## GaAl2N3 (Cmcm)
DFT (PBE) results
volume of the conventional unit cell (24 atoms): 251.8 Å³

## fluorite-type BaBr2
LAK results
volume of the conventional unit cell: 470.2 Å³
number of atoms in the cell: 12

## Li2TcF6 (P-31m)
r²SCAN+rVV10 results
volume of the conventional unit cell (Z = 1): 92.07 Å³

## InB5P6 (Amm2)
PBE+D3(BJ) results
volume of the conventional unit cell: 404.5 Å³
number of atoms in the cell: 24
volume per atom: 16.85 Å³

## zinc-blende InBi
r²SCAN+rVV10 results
volume of the conventional unit cell: 302.7 Å³
number of formula units Z: 4
volume per atom: 37.84 Å³

## EuPdAs (P63/mmc)
DFT (PBE) results
volume of the conventional unit cell (Z = 2): 134.4 Å³
volume per atom: 22.40 Å³

## TiNb10Cu (P4/nmm)
DFT (r2SCAN) results
volume of the conventional unit cell: 417.6 Å³
number of atoms in the cell: 24
volume per atom: 17.40 Å³

## Zr4RhSi (I422)
DFT (r2SCAN) results
volume of the conventional unit cell: 233.8 Å³
number of atoms in the cell: 12
volume per atom: 19.48 Å³

## MgCu2Ag (P3)
DFT (r2SCAN) results
volume of the conventional unit cell (80 atoms): 1190 Å³

## β-Y2Si2O7 (C2/m)
PET-OMAD-S (machine-learned potential) results
volume of the conventional unit cell (Z = 2): 285.0 Å³

## Co3PtCu3 (R3m)
DFT (PBEsol) results
volume of the conventional unit cell (hexagonal axes, Z = 3): 246.4 Å³

## Ti3In (P4/mmm)
hybrid DFT (HSE06) results
volume of the conventional unit cell: 72.16 Å³
number of formula units Z: 1
volume per atom: 18.04 Å³